Q: What does r²SCAN give for CuZn2ScS4 (space group R3m)?
A: The magnetic moment is 0.00 μB per formula unit.